DFT results

Compound, Symmetry, System, Functional, Remark, Result
Ga2Ir2TaTiLi2, #115, -, r2SCAN, -, volume 14.2 A^3/atom
Ti3SbO2, #164, external pressure of 3 GPa, r²SCAN+SOC, -, volume 12.6 A^3/atom
LuAuO2, R-3m, (01-12) surface, r2SCAN, -, surface energy σ 0.81 J/m^2
Al4CdP4Se, #160, -, r²SCAN+SOC, -, magnitude of the valence-band spin splitting 0.00 meV; conduction-band spin splitting Δc 0.00 meV
Mg2LaGe2, #123, -, r2SCAN, -, avg. Bader charge (La) 1.44 e; avg. Bader charge (Mg) 1.35 e; avg. Bader charge (Ge) -2.07 e
B2 IrTi, -, "(100) facet, terminated by half a layer of Ir over Ti", r2SCAN, -, perpendicular relaxation of the outermost iridium atoms away from the slab's central plane -0.25 Å
Ba5Si2N6, #19, "aluminum dopant on a silicon site, 4a site at (0.19, 0.38, 0.15)", r²SCAN with HSE06 band edges, -, "PL FWHM (300 K, electron capture, initial charge 0) 0.39 eV"
GaPdF5, #71, -, r2SCAN, -, pressure derivative of the band gap -12.7 meV/GPa; computed V(dE_g/dV) 1.31 eV; computed hydrostatic deformation potential of the lowest direct gap (dE/d ln V) 1.32 eV; d ln μ/d ln V of the magnetic moment μ 0.13; bulk modulus under hydrostatic loading 103 GPa
CuPrSb2, #129, -, r2SCAN, -, mass density 7.60 g/cm^3
PtAg3Cl8, #21, -, r²SCAN+rVV10, -, closest Pt–Cl contact distance 2.33 Å; closest Ag–Cl contact distance 2.52 Å
Ta2Zn2O7, #12, -, r2SCAN, -, ΔE_hull 101 meV/atom; cohesive energy (E_coh) 6.00 eV/atom; mass density 6.79 g/cm^3; heat of formation with spin-orbit effects included -2.480 eV/atom
Zn3AsICl2, Pm, -, r²SCAN+rVV10 shifted to the HSE06 gap, -, computed energy difference ΔE (absorption onset minus band gap) 0.34 eV; photon energy hν at the 10 per micron onset of direct absorption 3.73 eV; direct absorption coefficient at 589 nm 0.00 per μm; maximum theoretical PV efficiency for a 0.5-micrometer-thick absorber (direct absorption only) 10.5 %
Co2BiNaF8, #65, -, r²SCAN+U, -, formation enthalpy -2.50 eV/atom
AgZr2Hf, #123, -, PBEsol, -, second-order elastic constant C13 96.53 GPa; second-order elastic constant C33 149.4 GPa; second-order elastic constant C44 73.86 GPa; Drude plasma energy ħω_p averaged over directions 3.486 eV; in-plane Drude plasma frequency 3.742 eV; orientationally averaged ρλ figure of merit 16.33 10⁻¹⁶ Ω m²
AlGaBP3, #44, -, PBEsol, without LO-TO splitting, highest optical phonon frequency at Γ 643 1/cm
CrInSe2, #166, -, HSE06, -, computed bandgap 0.00 eV
SrCa2SnSe4, P2/m, -, r²SCAN and r²SCAN+rVV10, -, high-frequency dielectric constant 6.64; ε_ionic 20.6; index of refraction (n) 2.58; optical birefringence 0.085; reflectance in the transparent region below the gap 0.194; αe 34.2 Å³ per formula unit
ZrCo3B2, P6/mmm, -, r2SCAN, -, ε2^inter(3 eV) 15; ε2^inter(5 eV) 8.1
ZnCo4V3, #123, -, r2SCAN, -, orbital-resolved DOS at EF for V 3d (eV⁻¹ per V atom) 1.18; orbital-resolved DOS at EF for Co 3d (eV⁻¹ per Co atom) 0.31; orbital-resolved DOS at EF for Zn 3d (eV⁻¹ per Zn atom) 0.010
bismuth telluride monolayer in contact with chromium(110), -, -, r²SCAN+rVV10, the sheet didn't stay whole, rigid work of separation 3.39 J/m^2; sheet-to-surface distance 2.17 Å; contact work function 4.90 eV; vacuum level shift on adding the 2D layer -0.480 eV
SnRuFeNb, #216, -, r2SCAN, -, average atomic basin volume of niobium from Bader analysis 13.9 Å³; average atomic basin volume of iron from Bader analysis 12.9 Å³; average atomic basin volume of ruthenium from Bader analysis 18.4 Å³; average atomic basin volume of tin from Bader analysis 17.2 Å³
HgNi2Ti, #51, "(001) facet, ISPIN = 1", r2SCAN, -, surface energy σ 0.86 J/m^2
Cs2GeF6, #225, -, PBEsol, -, lowest zone-center optical phonon frequency (negative if imaginary) 59.61 1/cm
Mg3Si6P8, #212, "magnesium vacancy defect, Wyckoff position 8c at (0.49, 0.49, 0.49), growth conditions giving the defect its lowest formation energy", r²SCAN with HSE06 band edges, further charges may be stable, E_form (EF at midgap) 2.16 eV